Computed values

[DFT-PBEsol] FeIr₄In₃ in No. 123, -1.2% isotropic strain within the (001) plane: density of states within about 0.2 eV of the Fermi energy = 0.514 states/eV per atom, spin polarization around the Fermi energy = -12.86 %, largest on-site spin moment = 3.105 μ_B, orbital contribution to the magnetic moment of the most magnetic element = 0.137 μ_B, strain energy = 3.160 meV per atom, mean biaxial stress (tension positive) = -2.450 GPa
[hybrid DFT (HSE06)] zinc-blende GaAs in F-43m, B on Ga's site next to Ga on As's site (remark: B_Ga–Ga_As can rearrange into a lower defect; another spin is within 0.1 eV): net spin moment at charge 0 = 0 μ_B
[DFT (r2SCAN)] PbHfGe2O7 in C2: Ge–O nearest-neighbor distance = 1.74 Å, Hf–O nearest-neighbor distance = 2.04 Å, Pb–O nearest-neighbor distance = 2.39 Å
[r2SCAN+rVV10 with HSE06 band edges] Immm Nb3B4(011) on R-3m CdCN2(01-12) (remark: this method failed a lab check: a barrier's change between two metals on one substrate): Φ_Bn = 1.60 eV, Φ_Bp = 2.00 eV
[DFT (r2SCAN)] ScHf₂Zn₂ in No. 63: unscreened intraband plasma energy = 2.46 eV, minimum principal-axis bare plasma energy ħω_p,min = 1.44 eV, energy of the lowest plasmon mode = 15.30 eV, percentage of solar radiation absorbed by an opaque slab = 44 %, daylight transmittance of a 10 nm film = 21 %, bandwidth of hyperbolic dispersion = 0.00 eV
[DFT (r2SCAN)] NiHfON in No. 11: EFG tensor eigenvalue V_zz for N = 2.36 ×10²¹ V/m², asymmetry parameter η of the N EFG tensor = 0.45, magnitude of e²qQ/h at the N site = 1.17 MHz, frequency of the uppermost N NQR line = 1.01 MHz
[DFT-PBEsol] Mg₉Te₂SeC₉ in No. 189: volume per atom = 15.0 Å^3/atom
[r2SCAN with HSE06 band edges] TiSnO₄ in No. 109 (remark: only lower bounds): p-type pinning level above the valence band edge = 1.24 eV, n-type Fermi-level limit below the conduction band edge = -0.26 eV
[DFT (r2SCAN)] Ti₁₁Rh₉Pt₄ in No. 65: net spin moment μ_S from a spin-orbit calculation = 1.39 μB per formula unit
[DFT (r2SCAN)] Sr3Rh2Au2Ge4 in Immm: interband part of Im ε(ω) at a photon energy of 0.5 eV = 32, interband part of Im ε(ω) at a photon energy of 0.75 eV = 23, interband part of Im ε(ω) at a photon energy of 1 eV = 29, interband part of Im ε(ω) at a photon energy of 1.25 eV = 32, interband part of Im ε(ω) at a photon energy of 1.5 eV = 22, interband part of Im ε(ω) at a photon energy of 2 eV = 14
[r2SCAN+rVV10 shifted to the HSE06 gap] KLiZrSe₃ in No. 11: refractive index for 589 nm light polarised at an angle of 25° to the a-axis = 2.63, refractive index at 589 nm at 43° to the c axis = 2.92, n_b(589 nm) = 3.63
[rSCAN] V₄ZnGeC₂ in No. 187: volume per atom = 11.8 Å^3/atom